DFT results

DFT-r2SCAN run on CoNi₃P₈ (R3̄, #148) finished: unit cell volume (hexagonal axes) = 480.6 Å³, number of atoms in the cell = 36
DFT-PBEsol run on Zr₄CN₃ (Cmmm, #65) finished: unit cell volume (Z = 2) = 192.5 Å³
DFT-r2SCAN run on MoAl₂ (Cmcm, #63) finished: unit cell volume (12 atoms) = 180.2 Å³
DFT-PBEsol run on SrCaPdNiAs₄ (P1, #1) finished: unit cell volume = 319.5 Å³, number of atoms in the cell = 16, volume per atom = 19.97 Å³